DFT results

r2SCAN+rVV10 predicts that In23C40F37 (P1) has a density of 4.35 g/cm³, an energy above competing phases of 26 meV/atom, a cohesive energy of 5.40 eV/atom and a states at Fermi level of 0.01 per eV per atom.

r2SCAN+rVV10 predicts that amorphous AlSiON (18.7 at.% Al, 18.7 at.% Si, 57 at.% O and 5.6 at.% N) (remark: a learned potential made the glass) has a density of 2.770 g/cm³, a Young's modulus of 116.197 GPa, a mean coordination of the cations of 4.232, a mean bond length of 1.734 Å and a formation energy of -2.850 eV/atom.

r2SCAN+U gives Co2Ga4O9 (P-3c1) a density of 6.46 g/cm³ and an energy above competing phases of 43 meV/atom.

r2SCAN+U gives Ni2MgO3 (R3m) a density of 5.69 g/cm³ and an energy above competing phases of 41 meV/atom.

r2SCAN meta-GGA gives Mo5N4 (P-31m) a density of 8.75 g/cm³, an energy above competing phases of 49 meV/atom, a cohesive energy of 5.69 eV/atom and a states at Fermi level of 0.34 per eV per atom.

r2SCAN meta-GGA predicts that PbTi2Sc (Cmcm) has a density of 7.01 g/cm³, an energy above competing phases of 120 meV/atom, a cohesive energy of 4.26 eV/atom and a states at Fermi level of 0.64 per eV per atom.

r2SCAN meta-GGA predicts that amorphous Cu-Zr (41.4 at.% Zr, balance Cu) (remark: a learned potential made the glass) has a density of 7.60 g/cm³.

r2SCAN+rVV10 predicts that Ru2P2S (Pnma) has a density of 6.78 g/cm³, an energy above competing phases of 143 meV/atom, a cohesive energy of 5.30 eV/atom and a states at Fermi level of 0.25 per eV per atom.

r2SCAN meta-GGA predicts that La3Sb5O12 (I-43m) has a density of 5.77 g/cm³, an energy above competing phases of -44 meV/atom and a cohesive energy of 5.30 eV/atom.

r2SCAN meta-GGA predicts that MgSiO3 (C2/m) has a density of 3.67 g/cm³, an energy above competing phases of 252 meV/atom and a cohesive energy of 5.80 eV/atom. When MgSiO3 (orthopyroxene, Pbca) is measured, the density is 3.204 g/cm³.

r2SCAN meta-GGA gives IrCa3N3 (Cmcm) a density of 5.41 g/cm³, an energy above competing phases of -12 meV/atom, a cohesive energy of 4.80 eV/atom and a states at Fermi level of 0.42 per eV per atom.

r2SCAN+rVV10 gives CdAs2 (Pna2_1) a density of 5.37 g/cm³, an energy above competing phases of 24 meV/atom and a cohesive energy of 2.59 eV/atom. Measurements on CdAs2 (tetragonal, I4122) find a density of 5.88 g/cm³.

r2SCAN meta-GGA gives ZrSc3 (P4/mmm) a density of 3.847 g/cm³, a mean distance to the nearest neighbour of 3.207 Å, a lattice constant a of 3.244 Å, a lattice constant c of 9.272 Å and a mean distance from the Sc site to its 12 nearest neighbours of 3.271 Å.

r2SCAN+rVV10 gives amorphous Se-Sb (37 at.% Sb, balance Se) a density of 5.187 g/cm³, a mean bond length of 2.645 Å and a formation energy of -0.161 eV/atom.

HSE06 hybrid DFT gives CaBa3SbTe2Cl (Immm) a density of 4.517 g/cm³, a mean distance to the nearest neighbour of 3.306 Å, a lattice constant a of 6.766 Å, a lattice constant b of 6.956 Å, a lattice constant c of 13.51 Å and a mean distance from Ba to its 6 nearest neighbours of 3.434 Å.

r2SCAN meta-GGA gives In2AcCa (Fm-3m) a density of 6.46 g/cm³, an energy above competing phases of 28 meV/atom, a cohesive energy of 3.17 eV/atom and a states at Fermi level of 0.67 per eV per atom.

r2SCAN meta-GGA predicts that V15HfB16 (Pmm2) has a density of 6.28 g/cm³, an energy above competing phases of 34 meV/atom, a cohesive energy of 6.36 eV/atom and a states at Fermi level of 0.23 per eV per atom.

DFT (PBEsol) gives Pt7Nb (Fm-3m) a density of 19.94 g/cm³, a mean distance to the nearest neighbour of 2.779 Å, a lattice constant a of 7.861 Å and a mean distance from the Pt site to its 12 nearest neighbours of 2.779 Å.

r2SCAN+rVV10 predicts that amorphous aluminum hafnium yttrium oxide (Hf/(Al+Hf+Y) = 0.26, Y/(Al+Hf+Y) = 0.23) (remark: a learned potential made the glass) has a density of 5.511 g/cm³, a Young's modulus of 127.243 GPa, a mean coordination of the cations of 5.432, a mean bond length of 2.030 Å and a formation energy of -3.499 eV/atom.

r2SCAN meta-GGA predicts that alpha-Ga4GeO8 (C2/m) has a density of 5.65 g/cm³, an energy above competing phases of 1 meV/atom and a cohesive energy of 4.94 eV/atom.

r2SCAN meta-GGA gives GaCd2CsSe4 (I-42m) a density of 5.200 g/cm³, a mean distance to the nearest neighbour of 2.608 Å, a lattice constant a of 7.102 Å and a mean distance from Cd to its 2 nearest neighbours of 2.743 Å.

r2SCAN meta-GGA predicts that MoMgSr2N4 (Pmmn) (remark: elastically unstable) has a density of 4.52 g/cm³.

r2SCAN+rVV10 predicts that SnIn2ZnO6 (R3) has a density of 7.09 g/cm³, an energy above competing phases of 34 meV/atom and a cohesive energy of 4.59 eV/atom.

r2SCAN meta-GGA predicts that orthorhombic Mo3Lu2O12 has a density of 4.06 g/cm³, an energy above competing phases of -17 meV/atom and a cohesive energy of 6.21 eV/atom.